First-principles data

When MnGaAlSe4 [I-4] is calculated with r²SCAN+rVV10, the Se 4p orbital occupancy per atom is 4.7 and the occupied Se 4p band center relative to the valence band maximum is -2.39 eV.